First-principles data

| compound | symmetry | theory | result |
|---|---|---|---|
| CaCuScTe3 | Cmcm | LDA | unit cell volume (24 atoms) 586.8 Å³ |
| GeMoSi2Ti4 | Imm2 | r2SCAN | unit cell volume (Z = 2) 241.0 Å³; volume per atom 15.06 Å³ |
| Cd2MgSn2Te5 | I-4m2 | PET-MAD-S 1.6 (machine-learned potential) | conventional cell volume (Z = 2) 774.2 Å³ |
| Cd2MgTe3 | I-4m2 | PBEsol | cell volume (Z = 2) 407.4 Å³; volume per atom 33.95 Å³ |